Calculated properties

According to DFT-r2SCAN, Y2Pt4Al3 (space group Cmce) has a formation enthalpy of -1.3 eV atom⁻¹.

According to DFT-r2SCAN, Na8VAs4 (space group Fd-3m) has a formation enthalpy of -0.6 eV atom⁻¹.

According to DFT-r2SCAN, Zr2VFe5B2 (space group P4/mbm) has a formation enthalpy of -0.2 eV atom⁻¹.

According to r2SCAN+rVV10, Mg4In3Bi2 (space group P-1) has a formation enthalpy of -0.1 eV atom⁻¹.

According to DFT-r2SCAN, Hf3GeN (space group Cmcm) has a formation enthalpy of -1.2 eV atom⁻¹.

At the r2SCAN+rVV10 level, K2Zn2GaBi3 (space group Cmcm) shows a formation enthalpy of -0.1 eV atom⁻¹.

According to DFT-r2SCAN, Na2Sn(PO4)2 (space group P-3) has a formation enthalpy of -2.3 eV atom⁻¹.

At the DFT-r2SCAN level, RuAs (space group Pm-3m) shows a formation enthalpy of 0.1 eV atom⁻¹.

Experimentally, CuSO4·5H2O (P-1) has a formation enthalpy of -2279.6 kJ/mol for CuSO4(H2O)5 (chalcanthite, 298.15 K). At the PBE+D3 level, chalcanthite (CuSO4·5H2O) shows a formation enthalpy of -1.1 eV atom⁻¹.

At the SCAN+rVV10 level, Sb2Te5 (space group C2/m) shows a formation enthalpy of 0.0 eV atom⁻¹.

According to DFT-HSE06, SrCo2Al9 (space group P6/mmm) has a formation enthalpy of -0.4 eV atom⁻¹.

According to DFT-r2SCAN, MgTi5Mn4 (space group P4/mmm) has a formation enthalpy of -0.1 eV atom⁻¹.

According to HSE06+D3, HfSnO3 (space group R-3) has a formation enthalpy of -2.6 eV atom⁻¹.

According to DFT-r2SCAN, LaSbS3 (space group Pnma) has a formation enthalpy of -1.4 eV atom⁻¹.

At the DFT-PBEsol level, LaAuCu4 (space group F-43m) shows a formation enthalpy of -0.3 eV atom⁻¹.

According to WC, CaNbB4 (space group P6/mmm) has a formation enthalpy of -0.6 eV atom⁻¹.

At the DFT-r2SCAN level, Ca2AuGa12 (space group P4/mmm) shows a formation enthalpy of -0.3 eV atom⁻¹.

At the mBEEF level, Hg2ZnSTe2 (space group I-4m2) (remark: doubtful: it includes the strain energy of another functional's geometry) shows a formation enthalpy of -0.3 eV atom⁻¹.

According to PBEsol+D3(BJ), Al8Sn (space group I4/mmm) has a formation enthalpy of 0.0 eV atom⁻¹.

At the r2SCAN+rVV10 level, In2SnBi (space group P4mm) shows a formation enthalpy of 0.1 eV atom⁻¹.

According to PET-OMat-S (machine-learned potential), Mg2La4TlGaN2 (space group I4/mmm) has a formation enthalpy of -0.7 eV atom⁻¹.

According to r2SCAN+rVV10, La6AgTe8 (space group R-3) has a formation enthalpy of -1.6 eV atom⁻¹.

According to DFT-r2SCAN, GdAu2O4 (space group C2/c) has a formation enthalpy of -1.4 eV atom⁻¹.

At the SevenNet-l3i5 (machine-learned potential) level, In6P2AsSb3 (space group P3m1) shows a formation enthalpy of -0.1 eV atom⁻¹.